Computed values

GGA-PBEsol predicts that Ca2AcAsO6 (R3) has a density of 6.22 g/cm³.

r²SCAN gives K2HgSn (Cmcm, no. 63) a density of 4.39 g/cm³, an energy above competing phases of -11 meV/atom and a cohesive energy of 1.69 eV/atom.

r²SCAN gives magnesium chlorite (C2, no. 5) a calculated least direct gap of 2.86 eV.

r²SCAN predicts that HfVMoC2 (R3m, no. 160) (at the lattice parameters of TiVMoC2) has a density of states within about 0.2 eV of the Fermi level of 0.288 states/eV per atom, a Drude plasma energy (mean over directions) of 4.297 eV, a Drude plasma energy (in the basal plane) of 4.308 eV, a Drude plasma energy (along c) of 4.276 eV, a resistivity times mean free path, ρλ (mean over directions) of 15.32 10⁻¹⁶ Ω m² and a resistivity times mean free path, ρλ (in the basal plane) of 15.31 10⁻¹⁶ Ω m².

GGA-PBE predicts that 3C-silicon carbide (F-43m, no. 216) (ε_biax = -0.5% in the (001) plane) has an electron effective mass of 0.29 m_e. Experimentally, unstrained SiC (zincblende, F-43m) has an electron mass of 0.31 m_e.

HSE predicts that TlSbSe2 (P6_3mc, no. 186) has a calculated band gap of 0.3 eV. When TlSbSe2 (monoclinic, P21) is measured, the band gap is 0.82 eV (single crystal).

GGA-PBEsol predicts that LiBaF3 (Pm-3m) (at 4 GPa) has a lowest optical phonon at the zone centre (negative if imaginary) of 153.1 cm⁻¹, a mean lattice thermal conductivity at 300 K of 4.094 W/(m K) and a mean lattice thermal conductivity at 300 K with a single isotope of each element of 4.108 W/(m K).

r²SCAN gives SrAgH3 (Pm-3m, no. 221) a magnetic moment of 0.0 μB/atom.